Calculated properties

With r2SCAN meta-GGA, we obtain for In replacing Pt (site 1 of 2) in SnPt3Se8 (#164) (1 in 9) an average DOS within approximately ±0.4 eV of the Fermi level of 0.150 states/eV per atom.
With DFT (PBEsol), we obtain for Al substituting for Si in Cu5Si (Cm) (1 in 6) an average DOS within approximately ±0.4 eV of the Fermi level of 0.296 states/eV per atom.
Calculations on Ba2AgZn3Sb4 (P-4m2) with MS-B86bl (remark: doubtful) yield an average DOS within approximately ±0.4 eV of the Fermi level of 0.279 states/eV per atom.
Calculations on Zr3NbN4 (Pm-3m) with DFT (PBEsol) yield an average DOS within approximately ±0.4 eV of the Fermi level of 0.399 states/eV per atom and a maximum zone-centre phonon frequency ω_max of the modelled cell of 521.9 cm⁻¹.
With DFT (PBEsol), we obtain for Cl substituting for Se in Cu3AsSe4 (I-42m) (1 in 16) an average DOS within approximately ±0.4 eV of the Fermi level of 0.406 states/eV per atom.
Calculations on Rh replacing Ge in FeGe2 (#140) (1 in 16) with HSE06 hybrid DFT yield an average DOS within approximately ±0.4 eV of the Fermi level of 0.286 states/eV per atom, a spin polarisation in the vicinity of the Fermi level of 4.50 %, a total magnetization of the cell of 17.78 μB and a maximum spin magnetic moment on a single atom of 2.675 μB.
Calculations on a neutral vacant Te site (site 4 of 6) in HfZrPtTe6 (#156) (36-atom cell) with r2SCAN meta-GGA yield an average DOS within approximately ±0.4 eV of the Fermi level of 0.301 states/eV per atom.
With BEEF-vdW, we obtain for Sr replacing Y (next to 7 Pd) in Y4Pd3Cu (#25) (1 in 16) an average DOS within approximately ±0.4 eV of the Fermi level of 0.699 states/eV per atom.